DFT results

HSE06 hybrid DFT run on amorphous ZnSnO3, C on O's site, mean over sites (remark: this method failed its lab check; a learned potential made the glass) finished: defect U_eff, charge state -1 = -0.32 eV
HSE06 hybrid DFT run on amorphous hafnium-silicon-oxygen (16.7 at.% Hf, 16.7 at.% Si and 66.7 at.% O), substitutional Ir on the Hf site (Ir_Hf), avg. over sites (remark: this method failed its lab check; a learned potential made the glass) finished: defect U_eff, charge state 0 = 0.90 eV, defect U_eff, charge state -1 = 1.59 eV, defect U_eff, charge state -2 = 0.43 eV
HSE06 hybrid DFT run on amorphous hafnium-oxygen (33.3 at.% Hf and 66.7 at.% O), substitutional Te on the Hf site (Te_Hf), avg. over sites (remark: this method failed its lab check; a learned potential made the glass) finished: defect U_eff, charge state +1 = -0.76 eV, defect U_eff, charge state 0 = 2.25 eV
HSE06 hybrid DFT run on amorphous zirconium-oxygen (33.3 at.% Zr and 66.7 at.% O), substitutional Os on the Zr site (Os_Zr), avg. over sites (remark: this method failed its lab check; a learned potential made the glass) finished: defect U_eff, charge state +1 = 1.03 eV, defect U_eff, charge state 0 = 0.67 eV, defect U_eff, charge state -1 = 0.55 eV
HSE06 hybrid DFT run on amorphous Si2N2O, Fe on Si's site, mean over sites (remark: this method failed its lab check in oxides; a learned potential made the glass) finished: defect U_eff, charge state -1 = 2.29 eV
HSE06 hybrid DFT run on amorphous aluminum-nitrogen-oxygen (42.9 at.% Al, 14.3 at.% N and 42.9 at.% O), H interstitial (H_i), avg. over sites (remark: this method failed its lab check in oxides; a learned potential made the glass; only 3 of 6 sites gave a value) finished: defect U_eff, charge state 0 = -2.95 eV
HSE06 hybrid DFT run on a-Si3N4, Cl interstitial (Cl_i), avg. over sites (remark: this method failed its lab check in oxides; a learned potential made the glass) finished: defect U_eff, charge state 0 = -0.01 eV